DFT results

ZnGa8Al5 in I-4, No. 82; r²SCAN; ΔE_hull: 125 meV/atom; cohesive energy: 2.89 eV atom⁻¹; D(E_F): 0.35 per eV per atom; Sommerfeld parameter γ from the bare DOS at E_F: 11.5 mJ/(mol K²); ρ_calc: 4.94 g/cc